DFT results

When Hf2GaC (No. 160) is calculated with r2SCAN+SOC, the conventional cell volume (hexagonal axes) is 194.6 Å³ and the number of atoms in the cell is 12. We ran MACE-MPA-0 (machine-learned potential) on AgInSn (No. 10) and found that its conventional cell volume is 144.7 Å³ and its number of atoms in the cell is 6. When MgCd2Be2Te5 (No. 119) is calculated with PET-OMat-S (machine-learned potential), the conventional cell volume (Z = 2) is 600.6 Å³. We ran vdW-DF-cx on CaZnO2 (No. 152) and found that its conventional cell volume (12 atoms) is 165.5 Å³. We ran LDA on Na2HgF6 (No. 225) and found that its conventional cell volume (Z = 4) is 469.9 Å³ and its volume per atom is 13.05 Å³. When Th6Pt4Sn3 (No. 140) is calculated with r2SCAN, the conventional cell volume is 1357 Å³, the number of formula units Z is 4 and the volume per atom is 26.10 Å³. When B5N4P (No. 44) is calculated with GFN1-xTB (tight binding), the conventional cell volume (Z = 2) is 140.1 Å³. When Ru4ZrGe3 (No. 229) is calculated with PBEsol, the conventional cell volume (Z = 2) is 227.5 Å³. When MgPb2Sn3S6 (No. 123) is calculated with PBE, the conventional cell volume is 298.5 Å³ and the number of atoms in the cell is 12. When WMoH2Br4 (C2/m) is calculated with r2SCAN+U, the conventional cell volume (16 atoms) is 412.8 Å³. We ran AM05 on NaBiSe2 (No. 123) and found that its conventional cell volume (4 atoms) is 102.2 Å³. When HfAsTe (No. 71) is calculated with r2SCAN+rVV10, the conventional cell volume (12 atoms) is 266.4 Å³ and the volume per atom is 22.20 Å³.